DFT results

Calculations on PbSi3O8 (space group Immm) with GGA-PBEsol yield an elastic Debye temperature of 680.3 K.

When unstrained Sn (gray, Fd-3m) is measured, the Debye temperature is 210 K. With GGA-PBEsol, we obtain for α-Sn (space group Fd-3m) (+1% biaxial strain in the (001) plane) an elastic Debye temperature of 198.8 K.

With GGA-PBEsol, we obtain for KYS2 (space group R-3m) (-0.75% equibiaxial strain in (0001)) an elastic Debye temperature of 350.0 K.

With r²SCAN, we obtain for chalcopyrite-ordered Ga0.5In0.5As an elastic Debye temperature of 293.2 K.

With DFT-LDA, we obtain for LiBeSb (space group P4/nmm) an elastic Debye temperature of 301.1 K.

Calculations on CuAl3 (space group I4/mmm) with GGA-PBEsol yield an elastic Debye temperature of 409.8 K.

With GGA-PBEsol, we obtain for LiAuGe (space group P63/mmc) an elastic Debye temperature of 209.1 K.

Experimentally, NbN (phase not stated) has a Debye temperature of 309 K. Calculations on delta′-niobium nitride (space group P63/mmc) with GGA-PBEsol yield an elastic Debye temperature of 753.5 K.